First-principles data

monoclinic CuC2N8·H2O (space group C2/c) by r²SCAN -> shear elastic modulus 20.6 GPa, E 54.7 GPa, Poisson's ratio 0.33, calculated density 2.49 g cm⁻³, K 31.6 GPa, universal elastic anisotropy (A_U) 5.5
orthorhombic Pb7SSe4Te2 (space group Fmm2), indium at the lead position (site 3 of 7), substitution level 1/14 by AM05 -> computed energy gap between occupied and unoccupied states 0.000 eV
HfTa2C2 (space group Immm) by r²SCAN -> bulk modulus B_0 229 GPa
tetragonal Zr5MoRh4 (space group P4/mmm) by r²SCAN -> interband part of Im ε(ω) at a photon energy of 3 eV 14, interband part of Im ε(ω) at a photon energy of 5 eV 13
orthorhombic NaCHN4·H2O (space group Pmma) by r2SCAN+rVV10 -> effective hole mass parallel to a 1.0 m0, hole mass parallel to the c-axis 1.5 m0
monoclinic Au3In2Ga2 (space group C2/m) by r²SCAN -> unscreened plasma energy of the conduction electrons 6.13 eV, lowest bare plasma energy over all polarisations 5.08 eV, lowest-energy plasmon 10.75 eV, localised surface plasmon Q factor (−ε_1/ε_2) for 633 nm light 0.76, solar absorptance of an opaque sample 26 %, daylight transmission at 10 nm thickness 18 %
monoclinic MgHgTe2 (space group C2/m) by r²SCAN -> volume per atom 32 A^3/atom
tetragonal In2GeTe4 (space group I-4) by HSE -> computed min. direct gap 1.68 eV, computed band gap with SOC 1.01 eV
Cs2Ba2O3 (space group R-3m) by r²SCAN -> volume per atom 26 A^3/atom
tetragonal Sr5Sb3F (space group I4/mcm) by r²SCAN -> r2SCAN gap without SOC 0.99 eV
hexagonal Ru3Co (space group P6_3/mmc), (10-10) surface plane, film thickness 4.6 Å by vdW-DF3-opt1 -> γ_surf 3.2 J m⁻²
monoclinic LiBaAlP2 (space group C2/m) by r2SCAN shifted to the HSE06 gap -> static index of refraction (electronic only) 2.79, ε_inf 7.79, optical constant n at 589 nm 3.16, long-wavelength Δn 0.127, birefringence value (Δn) at λ = 589 nm 0.233, photon energy hν at the 1 per micron onset of direct absorption 2.13 eV
cubic CePt3 (space group Pm-3m) by r²SCAN -> unscreened plasma energy of the conduction electrons 1.09 eV, lowest-energy plasmon 13.48 eV, solar absorptance of an opaque sample 46 %, daylight transmission at 10 nm thickness 13 %, mean ε2 over 800–2500 nm (interband only, no Drude term) 29
MgRuSn4 (space group I4/mcm) by r²SCAN (remark: metallic, and in good metals electrons carry most of the heat) -> electronic thermal conductivity κ_e at 300 K estimated using the Wiedemann-Franz law 22 W/mK, B/G 1.49, longitudinal wave speed c_L 4.57 km/s, transverse acoustic velocity 2.72 km/s, mean sound velocity v_m 3.01 km/s, Debye temperature 322 K, minimal lattice thermal conductivity (k_min) 0.72 W/mK
tetragonal Sr2ScO3Cl (space group P4/nmm) by MS1 -> electron band mass 0.54 m0
monoclinic Y3SnTe2 (space group C2/c) by r2SCAN+rVV10 -> absorption cross section per particle volume (C_abs/V) for a small sphere immersed in water, 400 to 700 nm 15 μm²/μm³, absorption cross section per particle volume (C_abs/V) for a small sphere immersed in water, 700 to 1350 nm 9.2 μm²/μm³